- Co₃Ir₅ in No. 15: r2SCAN+SOC μ₀M_spin 0.84 T
- Au₄In in No. 74: r2SCAN density of electronic states at εF 0.26 per eV per atom
- anyuiite (AuPb₂): r2SCAN density of electronic states at εF 0.34 per eV per atom
- PbSi₄O₉ in No. 5: MACE-MPA-0 (machine-learned potential) bulk modulus B 137 GPa
- TiV5W2 in I4/mmm: r2SCAN magnetic moment on the titanium atom 0.60 Bohr magnetons, magnetic moment on the tungsten atom -0.13 Bohr magnetons
- Ba₂AuAg₃Sn₄ in No. 115, substitutional Pd impurity at the Au site (Pd_{Au}), 1-in-4 replacement: HSE06 (remark: doubtful) energy of substitution -0.57 eV
- PrYCu₂O₂S₂ in No. 99: HSE06 (remark: 4f levels left out) calculated lowest direct bandgap 2.71 eV
- KBeTiS₃ in No. 63: r2SCAN main component Vzz of the EFG tensor at K -1.37 ×10²¹ V/m², potassium electric field gradient (EFG) asymmetry parameter 0.85, K quadrupolar coupling constant CQ (absolute value) 2.00 MHz, highest K NQR frequency 1.11 MHz, main component Vzz of the EFG tensor at Be -0.20 ×10²¹ V/m², beryllium electric field gradient (EFG) asymmetry parameter 0.64
- Ba₂IrPdAl₄ in No. 38: r2SCAN interband contribution to ε2 at 0.5 eV 57, interband contribution to ε2 at 0.75 eV 47, interband contribution to ε2 at 1 eV 32, interband contribution to ε2 at 1.25 eV 20, interband contribution to ε2 at 1.5 eV 13, interband contribution to ε2 at 2 eV 8.7
- 1T-HfS₂, neutral Hf vacancy (V_{Hf}), Hf-rich: r2SCAN+rVV10 energy of formation 8.34 eV
- Ru₄Al₉In₃ in No. 10: PET-OMAD-S (machine-learned potential) (remark: doubtful: the cell and its end members may not have kept one structure) alloy formation enthalpy from the P42/mnm parent compounds RuIn₃ and RuAl₃ 30.88 meV atom⁻¹
- MgZn₃Se₄ in No. 12: HSE06 formation enthalpy -0.75 eV/atom
- KAc2TaO6 in C2/m: r2SCAN b-axis hole effective mass 2.5 m_e, hole effective mass along the a axis 5.5 m_e, hole effective mass mh* normal to the (001) plane 36 m_e
- ScTiRh₂ in No. 123: r2SCAN bulk modulus B 167 GPa
- Ti₄Mo₃, thin (101̄1)-oriented layer, parent-cubic {433} orientation, thickness of about 11 Å, with replacement of the outermost titanium by niobium: LDA workfunction 3.26 eV
- CsCd₂VCl₈ in No. 2: HSE06 calculated band-gap energy 2.90 eV